[PET-OMAD-S (machine-learned potential)] KInSe2 (I4/mcm): lowest optical phonon at the zone centre (negative if imaginary) = 62.32 cm⁻¹, mean linear thermal expansion coefficient at 300 K = 35.91 10⁻⁶/K, thermal expansion coefficient across the c axis at 300 K = 51.82 10⁻⁶/K, thermal expansion coefficient along the c axis at 300 K = 4.089 10⁻⁶/K, mean Grüneisen parameter at 300 K = 1.538, heat capacity at constant pressure at 300 K = 101.48 J/(mol K)